Computed values

When holes in 2H-MoSe$_2$ is calculated with PBEsol on HSE06 bands, the all-valley density-of-states mass m$_{DOS}$ at 300 K is 0.87 m0, the effective DOS N$_{eff}$ (T = 300 K) is 2.0 ×10¹⁹ per cm³, the modelled thermopower at 300 K for a carrier density of 1 × 10¹⁸ cm⁻³ is 430 μV K⁻¹, the PF_max (model, 300 K) is 20 μW/(cm K²), the high-frequency dielectric constant is 11.8 and the low-frequency dielectric constant ε(0) is 12.2.

We ran PBEsol on HSE06 bands+SOC on holes in In4AsP3 (P-43m) and found that its all-valley density-of-states mass m$_{DOS}$ at 300 K is 0.78 m0, its effective DOS N$_{eff}$ (T = 300 K) is 1.7 ×10¹⁹ per cm³, its modelled thermopower at 300 K for a carrier density of 1 × 10¹⁸ cm⁻³ is 420 μV K⁻¹, its PF_max (model, 300 K) is 21 μW/(cm K²), its high-frequency dielectric constant is 10.1 and its low-frequency dielectric constant ε(0) is 13.0.